Q: What does LDA give for TaTe2 (P63/mmc)?
A: The unit-cell volume (Z = 2) is 151.0 Å³.

Q: What does HSE06+D3 give for N2O3 (#19)?
A: The unit-cell volume (Z = 4) is 302.6 Å³.

Q: What does HSE12 give for TiBi (#198)?
A: The unit-cell volume (8 atoms) is 167.8 Å³ and the volume per atom is 20.97 Å³.

Task: estimate the r²SCAN result for BaFe8As4 (#87).
Answer: unit-cell volume 424.8 Å³ and number of atoms in the cell 26

Q: What does PBE give for ScNaF4 (#166)?
A: The unit-cell volume (hexagonal axes) is 228.0 Å³, the number of atoms in the cell is 18 and the volume per atom is 12.67 Å³.

Q: What does HSE06+D3 give for H2GaCl5 (#1)?
A: The unit-cell volume is 206.6 Å³ and the number of formula units Z is 1.

Task: estimate the LDA result for Ca2AsVO6 (#87) (remark: doubtful).
Answer: unit-cell volume 222.4 Å³ and number of formula units Z 2

Q: What does PET-OMat-S (machine-learned potential) give for GaAl2B2N5 (#44)?
A: The unit-cell volume is 176.0 Å³, the number of atoms in the cell is 20 and the volume per atom is 8.799 Å³.

Q: What does PET-OMat-S (machine-learned potential) give for FeLi3 (#221)?
A: The unit-cell volume (Z = 1) is 61.96 Å³.

Q: What does r²SCAN give for ThAg2In (#225)?
A: The unit-cell volume is 364.3 Å³ and the number of formula units Z is 4.

Task: estimate the PET-OMAD-S (machine-learned potential) result for PtAu3Sn4 (#10).
Answer: unit-cell volume (8 atoms) 173.8 Å³

Task: estimate the r²SCAN result for Re2Pd2Ag (P-3m1).
Answer: unit-cell volume (Z = 1) 75.80 Å³

Q: What does EAM (force field) give for FeNiAl2 (P4/mmm)?
A: The unit-cell volume is 53.36 Å³ and the number of atoms in the cell is 4.

Task: estimate the rMS-RPBEl result for Re3N (#187).
Answer: unit-cell volume (4 atoms) 48.63 Å³

Q: What does r²SCAN give for YbCd4O(BO3)3 (#8)?
A: The unit-cell volume is 423.7 Å³, the number of atoms in the cell is 36 and the volume per atom is 11.77 Å³.

Task: estimate the rVV10 result for P4Se4Br3Cl (Cm).
Answer: unit-cell volume 603.8 Å³, number of formula units Z 2 and volume per atom 25.16 Å³

Q: What does r2SCAN+rVV10 give for C10H10F6ClN2P (#12)?
A: The unit-cell volume is 668.5 Å³ and the number of atoms in the cell is 60.

Task: estimate the PET-OMAD-S (machine-learned potential) result for Ta2NbWO8 (#2).
Answer: unit-cell volume (12 atoms) 138.0 Å³

Task: estimate the r²SCAN result for Ca3PtZn (#14).
Answer: unit-cell volume 534.6 Å³, number of formula units Z 4 and volume per atom 26.73 Å³

Q: What does PBEsol give for δ-Pd2Al3?
A: The unit-cell volume (5 atoms) is 78.90 Å³ and the volume per atom is 15.78 Å³.

Q: What does PBEsol give for Ba3Ga4Sn2 (#12)?
A: The unit-cell volume is 539.3 Å³ and the number of atoms in the cell is 18.

Q: What does r2SCAN+rVV10 give for CoAgAs (#14)?
A: The unit-cell volume is 1050 Å³ and the number of atoms in the cell is 72.

Q: What does r2SCAN+rVV10 give for Be6HgH12 (#148)?
A: The unit-cell volume (hexagonal axes, Z = 3) is 543.8 Å³.

Q: What does r2SCANh give for CePt (#63)?
A: The unit-cell volume is 195.9 Å³ and the number of atoms in the cell is 8.